Simulation summary

1. O<sub>6</sub>P<sub>2</sub>Sr (space group P2<sub>1</sub>/c), (010) face, O-terminated, with PO, O, O and P beneath: r²SCAN energy of occupied surface states above the valence band maximum 1.72 eV, isotropic surface stress f (tensile positive) 0.1 N/m
2. AgCu<sub>2</sub>S<sub>4</sub>Sb (space group I-42m): r²SCAN average linear thermal expansion coefficient at 1000 K 12.0 ppm/°C, average linear thermal expansion coefficient at 1300 K 12.1 ppm/°C
3. PrAlO3 (space group R-3c): r²SCAN+rVV10 formation energy from the elements -3.63 eV per atom
4. FePdPt (space group Cmmm): r²SCAN net magnetic moment μ 1.34 μB/atom
5. FeMgMnO<sub>4</sub> (space group P4<sub>1</sub>22): r²SCAN Curie point T<sub>c</sub> 485 K, T<sub>ord</sub> (mean field) 707 K, Curie–Weiss temperature -722 K, magnon bandwidth W 110 meV, spin-wave stiffness constant D 1170 meV Å², exchange stiffness coefficient 6.4 pJ/m
6. amorphous Ge<sub>19</sub>Sb<sub>19</sub>Te<sub>62</sub>: r²SCAN with HSE06's shift (remark: a learned potential made the glass) refractive index at 1550 nm 4.854
7. K<sub>3</sub>MoO<sub>8</sub>Sc<sub>3</sub> (space group C2/m): r²SCAN+U m<sub>e</sub>* (DOS) 5.3 m_0, effective density of states in the conduction band at room temperature 3e+20 cm^-3, energy offset of the next same-spin conduction band 0.88 eV, m<sub>h</sub>* 41 m_0, effective hole mass for density of states calculations 14 m_0, effective density of states in the valence band at room temperature 1.3e+21 cm^-3
8. Sb<sub>3</sub>SnZr<sub>2</sub> (space group P-4m2): r²SCAN Zr-4d N(E<sub>F</sub>) per eV per Zr atom 0.46, Sn-5s N(E<sub>F</sub>) per eV per Sn atom 0.041, Sn-5p N(E<sub>F</sub>) per eV per Sn atom 0.16, Sb-5s N(E<sub>F</sub>) per eV per Sb atom 0.022, Sb-5p N(E<sub>F</sub>) per eV per Sb atom 0.23
9. Ge, P hopping between interstitial positions, diamond-cubic, singly positive: RPA+ on r²SCAN's orbitals E<sub>mig</sub> for diffusion in three dimensions 0.34 eV
10. Tl3PuS3 (space group P21/m): r²SCAN+rVV10 formation energy from the elements -1.05 eV per atom
11. CrP<sub>8</sub>W (space group C2): r²SCAN formation energy from the elements -0.28 eV per atom
12. In2SnS (space group I-42d), interstitial H: the study of a defect in HSE06 (with r²SCAN+rVV10's lattice and size correction) H⁺ interstitial formation energy at the valence band edge with respect to gas-phase H<sub>2</sub> (HSE06 hybrid functional) 0.90 eV
13. Cs2Cu2CrTe4 (space group C2/m): r²SCAN+rVV10 plasma frequency 1.94 eV, v<sub>F</sub>,rms 3.79 ×10⁵ m/s, product of resistivity and mean free path 52.2 ×10⁻¹⁶ Ω m², smallest principal plasma frequency 0.28 eV, largest principal value of ω<sub>p</sub> 2.67 eV, product of bulk resistivity and mean free path (ρ<sub>0λ</sub>) along the optimal axis 30.1 ×10⁻¹⁶ Ω m²
14. LiZnN(110)/AlP(110) stack: r²SCAN+rVV10 with HSE06 band edges valence band lineup (LiZnN measured from AlP) 0.0667 eV, conduction band lineup (LiZnN measured from AlP) -0.300 eV
15. S<sub>3</sub>SnV (space group Pnma): r²SCAN+rVV10 net magnetic moment μ 0.24 μB/atom
16. IrNb<sub>5</sub>Pt<sub>4</sub> (space group P4/mmm): r²SCAN worst-axis ρ<sub>0λ</sub> 14.7 ×10⁻¹⁶ Ω m²
17. Nd<sub>3</sub>O<sub>12</sub>Sb<sub>5</sub> (space group I-43m): r²SCAN (remark: signs depend on the cell's orientation) piezoelectric charge coefficient d14 6.7 pC/N
18. O<sub>6</sub>PaV<sub>3</sub> (space group R3): r²SCAN+U O 2p electron count per atom (filled states) 4.9, centre of gravity of the occupied O 2p states with respect to the top of the valence band -4.88 eV
19. TaPdB (space group Cmcm): r²SCAN CIELAB lightness L* 78, CIE 1976 a* coordinate -1, b* (CIELAB color) 0.00, chroma (C*<sub>ab</sub>) 1
20. Co<sub>2</sub>Ir<sub>3</sub>RhTa<sub>2</sub> (space group Fmmm): HSE06 density of states within about 0.2 eV of the Fermi energy 0.274 states/eV per atom
21. Pd3Se8 (space group R-3): r²SCAN Fermi-level density of states 0.58 per eV per atom
22. LaRhZnGe2 (space group I-4m2): r²SCAN shear modulus G 43.9 GPa, Young's modulus 116 GPa, lateral contraction ratio ν 0.32, density 7.93 g/cm3, bulk modulus B 108 GPa, universal anisotropy index A^U 0.10
23. Cl<sub>6</sub>HgK<sub>2</sub>U (space group R3): r²SCAN+U computed energy band gap 1.66 eV
24. BiGe<sub>2</sub>Sc<sub>5</sub> (space group I4/mcm): r²SCAN number of electrons per f.u. not assigned to any atom 0.28